Na4Sc3VSe8 (R-3m, No. 166) by r2SCAN shifted to the HSE06 gap -> theoretical onset above band gap 0.02 eV, onset of direct absorption at 10 per μm 3.05 eV, direct absorption at 589 nm 1.6 per μm, efficiency of an ideal solar cell 0.5 μm thick by direct absorption 28.7 %
K2MoF6 (P-3m1, No. 164) by r2SCAN+U shifted to the HSE06 gap -> theoretical onset above band gap 3.25 eV, onset of direct absorption at 10 per μm 5.48 eV, direct absorption at 589 nm 0.00 per μm, efficiency of an ideal solar cell 0.5 μm thick by direct absorption 2.0 %